First-principles data

* W2Ru2CuNi3 (Fmmm, no. 69): r²SCAN polycrystalline transverse sound velocity 2.932 km/s, θ_D from elastic constants 419.4 K
* Fe4Co3 (R-3m, no. 166): r²SCAN formation energy per atom -0.11 eV/atom